First-principles data

Formula  Space group  Theory  Result
ZrCuSiAs-type LaZnAsO  P4/nmm  HSE06 hybrid DFT  unit cell volume 153.1 Å³; number of formula units Z 2; volume per atom 19.14 Å³
Co6TaTi  P4/mmm  MACE-MPA-0 (machine-learned potential)  unit cell volume (Z = 1) 95.47 Å³; volume per atom 11.93 Å³
GaTi2N MAX phase  -  r2SCAN meta-GGA  cell volume (Z = 2) 103.7 Å³
A15 V3Si  -  MACE-MPA-0 (a learned potential that was trained on PBE), at its own relaxed structure and not DFT's  unit cell volume (Z = 2) 101.5 Å³; volume per atom 12.69 Å³
LaFeRuGe2  I-4m2  r2SCAN meta-GGA  cell volume V 184.5 Å³; number of atoms in the cell 10
Pd6Ag2P  Fm-3m  r2SCAN meta-GGA  cell volume (Z = 4) 574.6 Å³; volume per atom 15.96 Å³
WMoSeTe3  P3m1  rev-vdW-DF2  unit-cell volume (6 atoms) 144.6 Å³
γ-Y2Si2O7  -  DFT (PBEsol)  conventional cell volume 282.1 Å³; number of formula units Z 2
RuY2O5  C2/m  r2SCAN meta-GGA  volume of the conventional unit cell (Z = 4) 422.7 Å³
BaNaSb  P4/nmm  r2SCAN meta-GGA  conventional cell volume (Z = 2) 213.5 Å³
AlZnSbTe  R3m  r²SCAN+rVV10  volume of the conventional unit cell (hexagonal axes, Z = 3) 348.1 Å³
Fe2CoO4  Fd-3m  PET-OMat-S (machine-learned potential)  unit cell volume (56 atoms) 626.5 Å³
TiIr5P  P4/mmm  mBEEF  unit cell volume 97.06 Å³; number of atoms in the cell 7
WMo2  Cmcm  r2SCAN meta-GGA  volume of the unit cell 188.8 Å³; number of atoms in the cell 12; volume per atom 15.73 Å³
Ru3Cu5Ni4  P3m1  HSE06 hybrid DFT  cell volume V 147.3 Å³; number of atoms in the cell 12
PdTiSi2  Pmn21  PET-OMat-S (machine-learned potential)  cell volume (Z = 2) 116.3 Å³
PtBiSe  Pmn21  BEEF-vdW  volume of the unit cell 150.3 Å³; number of atoms in the cell 6
SnSe2  Fd-3m  DFT (PBEsol)  cell volume V (48 atoms) 1263 Å³; volume per atom 26.32 Å³
Cr5TlSe8  C2/m  r2SCAN meta-GGA  unit-cell volume 609.0 Å³; number of formula units Z 2
HfSi2  Fddd  DFT (PBEsol)  unit cell volume 377.3 Å³; number of atoms in the cell 24
LiPt  Pmmn  DFT-LDA  volume of the unit cell (4 atoms) 54.43 Å³
V6Nb  R-3  DFT (PBEsol)  unit cell volume (hexagonal axes, Z = 3) 286.2 Å³
AlPS4  P-42c  r2SCAN meta-GGA  unit cell volume 262.8 Å³; number of formula units Z 2
Zr2BAs  Cmcm  DFT (PBEsol)  unit cell volume (16 atoms) 260.9 Å³; volume per atom 16.31 Å³
SnCu2O5  C2/c  r²SCAN+rVV10  conventional cell volume 1645 Å³; number of formula units Z 20
PbZrBa2O6  P4/mmm  PET-OMAD-S+D3(BJ) (machine-learned potential)  unit cell volume (Z = 1) 148.8 Å³; volume per atom 14.88 Å³
rutile MgF2  P42/mnm  DFT (PBEsol)  unit cell volume (Z = 2) 65.36 Å³
InTaS2  P-6m2  DFT (PBEsol)  unit cell volume (4 atoms) 81.12 Å³
Cr4Te5Se3  R3  r2SCAN meta-GGA  volume of the conventional unit cell (hexagonal axes, 36 atoms) 830.2 Å³; volume per atom 23.06 Å³
ZrPbBr6  P312  r²SCAN+D3(BJ)  volume of the unit cell 280.8 Å³; number of atoms in the cell 8
W2S3Se  P3m1  PBE+D3(BJ)  unit cell volume 107.8 Å³; number of formula units Z 1; volume per atom 17.97 Å³
VLaB2  Pnma  DFT (PBE)  cell volume 250.9 Å³; number of atoms in the cell 16